Calculated properties

Ca2CdIrO6 (calcium cadmium iridium oxide) in R-3, #148 by DFT-r2SCAN → M_tot per f.u. 0.00 Bohr magnetons
CeCo2P4 (cerium cobalt phosphide) in I4/mmm, #139 by DFT-r2SCAN → total magnetic moment per formula unit 0.00 μB
Co3Zn intermetallic in Pm-3m, #221 by DFT-PBE → magnetic moment 4.75 μB per formula unit
Na6Sr4TaSbO12 in F222, #22 by DFT-r2SCAN → total spin moment 0.00 μB per formula unit